First-principles data

| Formula | Symmetry | Method | Unit cell volume (Z = 4) [Å³] | Volume per atom [Å³] |
|---|---|---|---|---|
| Er-Co-Sn compound ErCoSn | Pnma, #62 | DFT-r2SCAN | 244.8 | 20.40 |